According to DFT (r2SCAN), BiHgPbTa (P4/nmm, #129) has a cell volume of 209.1 Å³ and a number of atoms in the cell of 8.